Within DFT (PBE), ordered CsPbCl$_{1.5}$I$_{1.5}$ in P-4m2 is found to have a unit-cell volume of 455.6 Å³ and a number of atoms in the cell of 10.

FeMnCuTe$_3$ in Cc was studied in DFT (r2SCAN), where its unit-cell volume equals 672.5 Å³ and its number of formula units Z equals 4.

Within DFT (r2SCAN), Bi2TiO5 in Cm is found to have a unit-cell volume (160 atoms) of 2474 Å³ and a volume per atom of 15.46 Å³.

Within DFT (LDA), MoIr2Cu in P4/mmm is found to have a unit-cell volume of 53.88 Å³, a number of formula units Z of 1 and a volume per atom of 13.47 Å³.

Within DFT (r2SCAN), GaNi$_6$La$_2$Si in C2/m is found to have a unit-cell volume of 330.8 Å³ and a number of atoms in the cell of 20.

Within DFT (PBEsol), Sb4N3F3 in C2/m is found to have a unit-cell volume of 306.7 Å³, a number of formula units Z of 2 and a volume per atom of 15.34 Å³.

KBCl4 in P21 was studied in r²SCAN+rVV10, where its unit-cell volume (Z = 2) equals 300.6 Å³ and its volume per atom equals 25.05 Å³.

La2ScIn3Te6 in Cm was studied in DFT (r2SCAN), where its unit-cell volume (24 atoms) equals 863.6 Å³.